Calculated properties

Within PET-OMat-S (machine-learned potential), NiPtPdCu (F-43m) (remark: doubtful: the cell is unstable against strain in DFT) is found to have an elastic constant C11 of 170.9 GPa, an elastic constant C12 of 187.9 GPa and an elastic constant C44 of 108.7 GPa. Within r2SCAN0, Eu (Im-3m) (remark: in the listed cell's axes, as a mean over any domains of the calculated Cmme structure) is found to have an elastic constant C11 of 21.4 GPa, an elastic constant C12 of 9.37 GPa, an elastic constant C13 of 9.37 GPa, an elastic constant C33 of 21.4 GPa, an elastic constant C44 of 16.8 GPa and an elastic constant C66 of 16.8 GPa. Within vdW-DF2, hashemite (BaCrO4) (remark: from a calculation that gave no moduli) is found to have an elastic constant C11 of 79.9 GPa, an elastic constant C12 of 42.9 GPa, an elastic constant C13 of 37.0 GPa, an elastic constant C33 of 97.0 GPa, an elastic constant C44 of -1.2 GPa and an elastic constant C66 of 13.2 GPa.